Calculated properties

According to HSE06, a pair made of a La dopant on a Ca site and a H interstitial defect (La_Ca–Hᵢ) in cubic CaF₂ (remark: the host may rearrange around La_Ca–H_i(-1); the host may rearrange around La_Ca–H_i(-2)) has an ε(-/2-) − E_v of 9.38 eV and an E_c − ε(-/2-) of 0.07 eV.

According to r2SCAN+rVV10 shifted to the HSE06 gap, HS₂IO₈ [P2₁/c] has a direct absorption onset at α = 1 μm⁻¹ of 4.63 eV, a theoretical excess of the optical onset over the energy gap of 0.29 eV, a direct absorption onset at α = 10 μm⁻¹ of 4.71 eV, an α_dir(589 nm) of 0.00 per μm and a η_max of an ideal 0.5 μm thick solar cell (direct transitions only) of 0.0 %.